DFT results

We ran r2SCAN on TaO5P (Cc) and found that its band-gap shift per unit pressure is -0.8 meV/GPa, its computed volumetric deformation potential of the energy gap is 0.04 eV, its computed volume deformation potential of the minimum direct band gap is 0.04 eV and its incompressibility K is 49.7 GPa.